Calculated properties

- TiNiZn [P-62m, No. 189]: r²SCAN average partial charge on titanium by Bader partitioning 1.36 e, average partial charge on nickel by Bader partitioning -1.04 e, average partial charge on zinc by Bader partitioning -0.33 e
- TlBi2Cl7 [P-1]: r2SCAN+rVV10 average partial charge on thallium by Bader partitioning 0.80 e, average partial charge on bismuth by Bader partitioning 1.76 e, average partial charge on chlorine by Bader partitioning -0.62 e
- TaNbRh2 [P4/mmm]: r²SCAN average partial charge on tantalum by Bader partitioning 1.07 e, average partial charge on niobium by Bader partitioning 1.04 e, average partial charge on rhodium by Bader partitioning -1.06 e
- Sn(CH3)2(SCN)2 [Pmmn]: r2SCAN+rVV10 average partial charge on tin by Bader partitioning 1.91 e, average partial charge on carbon by Bader partitioning 0.04 e, average partial charge on nitrogen by Bader partitioning -1.51 e, average partial charge on hydrogen by Bader partitioning 0.07 e, average partial charge on sulfur by Bader partitioning 0.27 e
- Ba2HI2Cl [P-4m2]: r2SCAN+rVV10 average partial charge on barium by Bader partitioning 1.53 e, average partial charge on hydrogen by Bader partitioning -0.72 e, average partial charge on iodine by Bader partitioning -0.76 e, average partial charge on chlorine by Bader partitioning -0.81 e
- beta-NbPd3: r²SCAN average partial charge on niobium by Bader partitioning 1.50 e, average partial charge on palladium by Bader partitioning -0.50 e
- NpSbBr6 [C2, No. 5]: r2SCAN+rVV10 average partial charge on neptunium by Bader partitioning 1.96 e, average partial charge on antimony by Bader partitioning 1.42 e, average partial charge on bromine by Bader partitioning -0.56 e
- BaAgIn2 [Cmcm, No. 63]: r²SCAN average partial charge on barium by Bader partitioning 1.24 e, average partial charge on silver by Bader partitioning -0.69 e, average partial charge on indium by Bader partitioning -0.27 e
- SmHS [P-6m2, No. 187]: r²SCAN average partial charge on samarium by Bader partitioning 1.87 e, average partial charge on hydrogen by Bader partitioning -0.59 e, average partial charge on sulfur by Bader partitioning -1.28 e
- Mg4ZnSn3 [P4/mmm]: r²SCAN average partial charge on magnesium by Bader partitioning 1.47 e, average partial charge on zinc by Bader partitioning -1.73 e, average partial charge on tin by Bader partitioning -1.39 e
- Sc2MgAg3 [P-3m1, No. 164]: r²SCAN average partial charge on scandium by Bader partitioning 1.55 e, average partial charge on magnesium by Bader partitioning 1.53 e, average partial charge on silver by Bader partitioning -1.54 e
- ZnVO(SeO3)2 [P2_1/c, No. 14]: r2SCAN+U average partial charge on zinc by Bader partitioning 1.42 e, average partial charge on vanadium by Bader partitioning 2.18 e, average partial charge on selenium by Bader partitioning 2.11 e, average partial charge on oxygen by Bader partitioning -1.12 e
- Y5IrPd2 [Pbam, No. 55]: r²SCAN average partial charge on yttrium by Bader partitioning 1.50 e, average partial charge on iridium by Bader partitioning -2.94 e, average partial charge on palladium by Bader partitioning -2.28 e
- Au4Ga2Sn [Cmmm]: r²SCAN average partial charge on gold by Bader partitioning -0.54 e, average partial charge on gallium by Bader partitioning 0.71 e, average partial charge on tin by Bader partitioning 0.75 e
- L10 PdZn: r²SCAN average partial charge on palladium by Bader partitioning -0.48 e, average partial charge on zinc by Bader partitioning 0.48 e
- MgTiPd [P4/nmm, No. 129]: r²SCAN average partial charge on magnesium by Bader partitioning 1.17 e, average partial charge on palladium by Bader partitioning -1.92 e